First-principles data

Q: What does r²SCAN give for the (110) facet of ZrSi2O6 (C2/c) (remark: about 1.4 eV more on a face of like energy)?
A: The E_vac − E_CBM (semilocal DFT) is 1.84 eV and the surface ionisation potential from a semi-local functional is 7.43 eV.

Q: What does r2SCAN+rVV10 give for the (100) facet of Al(SO4)F (P-1)?
A: The E_vac − E_CBM (semilocal DFT) is 3.38 eV and the surface ionisation potential from a semi-local functional is 10.80 eV.